Calculated properties

crystal, space group, functional, result
MgMn3Rh3P4, P-6m2, DFT-r2SCAN, energy above hull 1 meV/atom; cohesive energy 4.51 eV/atom; states at Fermi level 0.42 per eV per atom; unenhanced Sommerfeld coefficient 10.8 mJ/(mol K²); density 6.80 g/cm³
CuScSe2, C2/m, DFT-r2SCAN, vibrational entropy (50 K) 15.2 J/(mol K); vibrational entropy (100 K) 50.0 J/(mol K); vibrational entropy (200 K) 105.2 J/(mol K); vibrational entropy (298 K) 142.0 J/(mol K); vibrational entropy (600 K) 210.0 J/(mol K); vibrational entropy (1000 K) 260.4 J/(mol K)